First-principles data

A (110)-oriented surface of chalcopyrite silver aluminum ditelluride was studied in r2SCAN, where its adsorption energy of whole CH4 in r2SCAN equals -0.08 eV.